(100) ScRh<sub>2</sub>Si surface (space group #139), d<sub>slab</sub> = 8.2 Å by PBEsol+DMFT -> highest long-lived on-site d-electron moment in the paramagnetic (PM) phase 0.048 μB, instantaneous d-shell moment (maximum over sites) 1.174 μB, effective mass enhancement 1.062
α-lithium oxide, palladium dopant on a lithium site (Pd<sub>Li</sub>), 1 out of 32 by PBEsol+DMFT -> highest long-lived on-site d-electron moment in the paramagnetic (PM) phase 0.884 μB, instantaneous d-shell moment (maximum over sites) 0.966 μB
MnNiGa<sub>4</sub> (space group #123), lattice fixed to that of MnNiSi<sub>4</sub> by PBEsol+DMFT -> highest long-lived on-site d-electron moment in the paramagnetic (PM) phase 1.766 μB, instantaneous d-shell moment (maximum over sites) 2.466 μB
RbIn2TiCl6 (space group R3), -0.75% biaxial strain in the (0001) plane by PBEsol+DMFT -> highest long-lived on-site d-electron moment in the paramagnetic (PM) phase 0.991 μB, instantaneous d-shell moment (maximum over sites) 1.388 μB
MgTaNi<sub>2</sub> (space group #123), lattice fixed to that of MgTaRh<sub>2</sub> by PBEsol+DMFT -> highest long-lived on-site d-electron moment in the paramagnetic (PM) phase 0.065 μB, instantaneous d-shell moment (maximum over sites) 1.019 μB, effective mass enhancement 1.180
Ni<sub>3</sub>AuSn<sub>2</sub> (space group #194) by PBEsol+DMFT -> highest long-lived on-site d-electron moment in the paramagnetic (PM) phase 0.071 μB, instantaneous d-shell moment (maximum over sites) 0.981 μB, effective mass enhancement 1.337
CoLi<sub>7</sub> (space group #139) by PBEsol+DMFT -> highest long-lived on-site d-electron moment in the paramagnetic (PM) phase 1.787 μB, instantaneous d-shell moment (maximum over sites) 1.896 μB
Dy<sub>2</sub>IrRu<sub>3</sub>Si<sub>4</sub> (space group #21) by PBEsol+DMFT -> highest long-lived on-site d-electron moment in the paramagnetic (PM) phase 0.067 μB, instantaneous d-shell moment (maximum over sites) 1.419 μB, effective mass enhancement 1.056